Computed values

Calculations on a (100)-oriented surface of Ga2InN3 (space group Cmc2_1, #36) (film thickness 9.9 Å) with HSE06@PBE yield a theoretical direct band gap of 2.348 eV.